Computed values

Task: estimate the r²SCAN+rVV10 result for Cs2ThI5Cl (#107).
Answer: E_f -1.8 eV/atom

Q: What does PET-OMat-S (machine-learned potential) give for a (010) slab of Sr6S5Se (#12) (film 6.4 angstroms in thickness)?
A: The surface energy per unit area is 0.9 J/m2.

Task: estimate the r²SCAN with HSE06 band edges result for a vacancy on the Ni sublattice in Ti2Ni2AlBi (#122) (at the allowed chemical potentials that minimize its formation energy).
Answer: defect formation enthalpy with the Fermi energy at midgap 1.47 eV

Task: estimate the DFT-r2SCAN result for ScRuB2 (Pnma).
Answer: E_f -0.8 eV/atom

Q: What does SCAN give for HfZrTi2Te8 (#10) (1/1 superlattice) (remark: doubtful: it includes the strain energy of another functional's geometry)?
A: The E_f is -0.8 eV/atom.

Task: estimate the r²SCAN shifted to the HSE06 gap result for AcOsH5 (#63).
Answer: theoretical absorption onset energy minus bandgap 0.01 eV, threshold energy for direct absorption of 10 per micrometer 2.70 eV, α_direct at λ = 589 nm 0.00 per μm and photovoltaic efficiency limit of a 0.5 μm film from direct optical transitions 9.9 %

Q: What does r²SCAN+rVV10 give for HoBiSe3 (#62)?
A: The V/N is 26 A^3/atom.

Task: estimate the DFT-r2SCAN result for Zr2B3 (#63).
Answer: density 6.17 g/cm³, decomposition energy ΔEd (compound minus competing phases) 28 meV atom⁻¹, cohesive energy Ec 6.92 eV/atom and electronic DOS g(EF) 0.35 per eV per atom

Task: estimate the DFT-r2SCAN result for Zr8Ni3Au (#21).
Answer: density of states within about 0.4 eV of the Fermi energy 1.099 states/eV per atom

Q: What does r²SCAN+rVV10 give for Cs8CmO6 (#2)?
A: The theoretical electronic band gap Eg with SOC included is 0.70 eV.

Q: What does r²SCAN+rVV10 with HSE06 band edges give for F-43m ZnSe(111)B on P-3m1 La2O3(0001), fit 2?
A: The valence-band offset (ZnSe minus La2O3) is 0.988 eV and the conduction-band offset (ZnSe minus La2O3) is -1.94 eV.

Q: What does r²SCAN with HSE06 band edges give for S-site P in Rb2Ag4S3 (#12) (4i, frac. coords. 0.03 0 0.77, growth conditions minimizing the defect's E_form)?
A: The defect formation energy at the valence band maximum (q = 0) is 2.82 eV and the defect formation energy at the valence band maximum (q = -1) is 2.97 eV.